Simulation summary

Compound, Space group, Method, Result
GaAl2InO6, Pm, MACE-MPA-0 (machine-learned potential), cell volume 105.0 Å³; number of formula units Z 1
Na6O(SO4)2, Fm-3m, GGA-PBEsol, cell volume (Z = 4) 904.4 Å³
CaAg6Ga2, P4/mmm, r²SCAN, cell volume (Z = 1) 170.5 Å³
Sr2MgO2Cl2, I4/mmm, r²SCAN, cell volume 251.9 Å³; number of atoms in the cell 14
SnGe2SiO8, P2/m, HSE, cell volume 114.4 Å³; number of formula units Z 1
RuIrSi4, P4/mmm, r²SCAN, cell volume (Z = 1) 90.34 Å³
AgCuCdSiSe4, I-4, r²SCAN, cell volume 383.2 Å³; number of formula units Z 2
NbReSi, P-62m, r²SCAN, cell volume (Z = 3) 133.7 Å³